## TiSe3 in P21/m, holes
HSE06 with spin–orbit coupling results
absolute Seebeck coefficient S(T = 900 K) at doping level N = 1e+18 cm⁻³: -163 uV/K
absolute Seebeck coefficient S(T = 900 K) at doping level N = 1e+20 cm⁻³: 231 uV/K
absolute Seebeck coefficient S(T = 900 K) at doping level N = 1e+21 cm⁻³: 101 uV/K

## hexagonal CsCa(CO3)F in P-62m, free holes
r2SCAN with spin–orbit coupling results
remark: The holes are so heavy that they may hop rather than move in bands, which the calculation assumes
absolute Seebeck coefficient S(T = 900 K) at doping level N = 1e+18 cm⁻³: 738 uV/K
absolute Seebeck coefficient S(T = 900 K) at doping level N = 1e+19 cm⁻³: 539 uV/K
absolute Seebeck coefficient S(T = 900 K) at doping level N = 1e+20 cm⁻³: 340 uV/K
absolute Seebeck coefficient S(T = 900 K) at doping level N = 1e+21 cm⁻³: 129 uV/K

## beta-sodium disulfide, n-type conduction
r2SCAN with spin–orbit coupling results
absolute Seebeck coefficient S(T = 900 K) at doping level N = 1e+18 cm⁻³: -578 uV/K
absolute Seebeck coefficient S(T = 900 K) at doping level N = 1e+19 cm⁻³: -381 uV/K
absolute Seebeck coefficient S(T = 900 K) at doping level N = 1e+20 cm⁻³: -197 uV/K

## Ag2ZnSnS4 in I-4, electrons
r2SCAN with spin–orbit coupling results
absolute Seebeck coefficient S(T = 900 K) at doping level N = 1e+18 cm⁻³: -410 uV/K
absolute Seebeck coefficient S(T = 900 K) at doping level N = 1e+19 cm⁻³: -226 uV/K
absolute Seebeck coefficient S(T = 900 K) at doping level N = 1e+20 cm⁻³: -87 uV/K

## monoclinic vanadium(V) oxide in P2_1/c, free holes
HSE06 with spin–orbit coupling results
remark: The holes are so heavy that they may hop rather than move in bands, which the calculation assumes
absolute Seebeck coefficient S(T = 900 K) at doping level N = 1e+18 cm⁻³: 868 uV/K
absolute Seebeck coefficient S(T = 900 K) at doping level N = 1e+19 cm⁻³: 670 uV/K
absolute Seebeck coefficient S(T = 900 K) at doping level N = 1e+20 cm⁻³: 472 uV/K
absolute Seebeck coefficient S(T = 900 K) at doping level N = 1e+21 cm⁻³: 273 uV/K

## triclinic C6H4CuN5 in P-1, free holes
r2SCAN with spin–orbit coupling results
remark: The holes are so heavy that they may hop rather than move in bands, which the calculation assumes
absolute Seebeck coefficient S(T = 900 K) at doping level N = 1e+18 cm⁻³: 801 uV/K
absolute Seebeck coefficient S(T = 900 K) at doping level N = 1e+19 cm⁻³: 604 uV/K
absolute Seebeck coefficient S(T = 900 K) at doping level N = 1e+20 cm⁻³: 405 uV/K
absolute Seebeck coefficient S(T = 900 K) at doping level N = 1e+21 cm⁻³: 204 uV/K

## rhombohedral Ba3YScS6 in R-3c, free holes
HSE06 with spin–orbit coupling results
absolute Seebeck coefficient S(T = 900 K) at doping level N = 1e+18 cm⁻³: 813 uV/K
absolute Seebeck coefficient S(T = 900 K) at doping level N = 1e+19 cm⁻³: 615 uV/K
absolute Seebeck coefficient S(T = 900 K) at doping level N = 1e+20 cm⁻³: 417 uV/K
absolute Seebeck coefficient S(T = 900 K) at doping level N = 1e+21 cm⁻³: 224 uV/K

## rhombohedral Ba6SrZr(BO3)6 in R-3, n-type conduction
HSE06 with spin–orbit coupling results
remark: The electrons are so heavy that they may hop rather than move in bands, which the calculation assumes
absolute Seebeck coefficient S(T = 900 K) at doping level N = 1e+18 cm⁻³: -813 uV/K
absolute Seebeck coefficient S(T = 900 K) at doping level N = 1e+19 cm⁻³: -615 uV/K
absolute Seebeck coefficient S(T = 900 K) at doping level N = 1e+20 cm⁻³: -416 uV/K
absolute Seebeck coefficient S(T = 900 K) at doping level N = 1e+21 cm⁻³: -214 uV/K

## K2Pb2Ge2O7 in P-3, holes
r2SCAN with spin–orbit coupling results
absolute Seebeck coefficient S(T = 900 K) at doping level N = 1e+18 cm⁻³: 784 uV/K
absolute Seebeck coefficient S(T = 900 K) at doping level N = 1e+19 cm⁻³: 586 uV/K
absolute Seebeck coefficient S(T = 900 K) at doping level N = 1e+20 cm⁻³: 387 uV/K
absolute Seebeck coefficient S(T = 900 K) at doping level N = 1e+21 cm⁻³: 189 uV/K

## rhombohedral magnesium triflate in R-3, n-type conduction
HSE06 with spin–orbit coupling results
absolute Seebeck coefficient S(T = 900 K) at doping level N = 1e+18 cm⁻³: -638 uV/K
absolute Seebeck coefficient S(T = 900 K) at doping level N = 1e+19 cm⁻³: -440 uV/K
absolute Seebeck coefficient S(T = 900 K) at doping level N = 1e+20 cm⁻³: -246 uV/K
absolute Seebeck coefficient S(T = 900 K) at doping level N = 1e+21 cm⁻³: -86 uV/K

## triclinic CaSi2B2O8 in P-1, n-type conduction
HSE06 with spin–orbit coupling results
absolute Seebeck coefficient S(T = 900 K) at doping level N = 1e+18 cm⁻³: -658 uV/K
absolute Seebeck coefficient S(T = 900 K) at doping level N = 1e+19 cm⁻³: -460 uV/K
absolute Seebeck coefficient S(T = 900 K) at doping level N = 1e+20 cm⁻³: -270 uV/K
absolute Seebeck coefficient S(T = 900 K) at doping level N = 1e+21 cm⁻³: -113 uV/K

## monoclinic Ba3Si4P6 in P2_1/m, n-type conduction
r2SCAN with spin–orbit coupling results
remark: The undoped crystal's own electrons and holes change the coefficient by 10 μV/K or more up to 10¹⁸ per cm³ at 900 K, and the second set's often at heavier doping and lower temperature too. Those values hang on the gap, and on giving electrons and holes the same relaxation time. r2SCAN usually makes a gap too narrow. HSE06 gives these bands a gap of 1.08 eV
absolute Seebeck coefficient S(T = 900 K) at doping level N = 1e+18 cm⁻³: -356 uV/K
absolute Seebeck coefficient S(T = 900 K) at doping level N = 1e+19 cm⁻³: -395 uV/K
absolute Seebeck coefficient S(T = 900 K) at doping level N = 1e+20 cm⁻³: -213 uV/K
absolute Seebeck coefficient S(T = 900 K) at doping level N = 1e+21 cm⁻³: -62 uV/K